compound & symmetry & method & remark & total magnetic moment [μB/formula unit] \\
\hline
Be2Al & P63/mmc & r2SCAN & - & 0.00 \\
O$_9$V$_4$Zn$_2$ & No. 15 & r2SCAN+U & the magnetic order is undecided & 0.00 \\
AlBCaO$_4$ & No. 37 & r2SCAN & - & 0.00 \\
Hg$_2$K$_2$O$_4$ & No. 65 & r2SCAN & - & 0.00 \\
Ti6Si2C & P-62m & r2SCAN & - & 0.00 \\
Ge$_2$Sc$_7$Te$_2$ & No. 44 & r2SCAN & - & 0.00 \\
OSSi & No. 217 & r2SCAN & - & 0.00 \\
KNa$_2$Sc$_2$Se$_6$Ti & No. 157 & r2SCAN & the magnetic order is undecided & 1.00 \\
HoScNi & Pnma & r2SCAN & 4f moments left out & 0.00 \\
antimony(III) oxide fluoride & No. 129 & PBE & - & 0.00 \\
Cs$_2$Te$_3$ & No. 71 & r2SCAN+rVV10 & - & 0.00 \\
CoRh$_2$Sc$_3$ & No. 164 & r2SCAN & - & 0.00 \\
LaTh3Co2C4H2 & C2 & r2SCAN & the magnetic order is undecided & 0.97 \\
Co$_2$O$_5$Rb$_3$ & No. 36 & r2SCAN+U & - & 1.0 \\
FeHgNNi$_2$ & No. 123 & LAK & another spin order may be lower & 2.89 \\
potassium hexahydridoplatinate(IV) & No. 225 & r2SCAN+rVV10 & - & 0.00 \\
Al$_5$Tc$_2$ & No. 127 & r2SCAN & - & 0.00 \\
Al$_{16}$Pd$_7$Sc$_6$ & No. 225 & r2SCAN & the magnetic order is undecided & 3.38 \\
Gd$_2$O$_5$Ti & No. 62 & r2SCAN+U & the magnetic order is undecided & 0.00 \\
CrF$_4$Pb & No. 140 & r2SCAN+U & - & 4.00 \\
CuNi & No. 187 & PBE & - & 0.20 \\
CdO$_2$Rb$_2$ & No. 60 & r2SCAN+rVV10 & - & 0.00 \\
Ag$_3$Ba$_2$La$_2$O$_8$ & No. 139 & r2SCAN & - & 0.00 \\
IrScTe & No. 216 & r2SCAN & - & 0.00 \\
CNb$_2$S & No. 160 & r2SCAN & - & 0.00 \\
CoSb$_2$Sm & No. 129 & PBEsol & another spin order may be lower & 6.36 \\
Gd4PdGa12 & Im-3m & r2SCAN & - & 0.00 \\
CaMn$_2$P$_2$ & No. 164 & HSE06+D3 & - & 0.00 \\
lead(II) pyrovanadate & No. 74 & r2SCAN & - & 0.00 \\
K6Yb3P5S20 & C2/c & BLYP & - & 3.00 \\
FeCuO3 & R-3 & MS-PBEl & not the ground state & 3.0 \\
MgO$_8$PbV$_2$ & No. 12 & r2SCAN+U & - & 0.00 \\